DFT results

According to HSE06 + SOC, mobile electrons in Bi2Ge2S5 (P-3m1, #164) has a Seebeck coefficient (1e+19 cm⁻³ doping, 900 K) of -299 μV K⁻¹ and a Seebeck coefficient (1e+20 cm⁻³ doping, 900 K) of -183 μV K⁻¹.
At the HSE06 + SOC level, mobile electrons in BiTeSe (C2/m, #12) shows a Seebeck coefficient (1e+18 cm⁻³ doping, 900 K) of 55 μV K⁻¹, a Seebeck coefficient (1e+19 cm⁻³ doping, 900 K) of -98 μV K⁻¹, a Seebeck coefficient (1e+20 cm⁻³ doping, 900 K) of -241 μV K⁻¹ and a Seebeck coefficient (1e+21 cm⁻³ doping, 900 K) of -137 μV K⁻¹.